{"formula": "IrNi4", "sg": "I4/m, No. 87", "xc": "SevenNet-l3i5 (machine-learned potential)", "cell volume V (10 atoms) [Å³]": 115.3}
{"formula": "La4Cu8Ge2Sb5P", "sg": "I-42m", "xc": "DFT (r2SCAN)", "cell volume V [Å³]": 812.6, "number of formula units Z": 2}
{"formula": "KLaInTaO6", "sg": "P4mm, No. 99", "xc": "DFT (PBE)", "cell volume V (Z = 1) [Å³]": 141.2}
{"formula": "LaNiGa", "sg": "P21/c", "xc": "DFT (PBE)", "cell volume V (Z = 4) [Å³]": 251.0}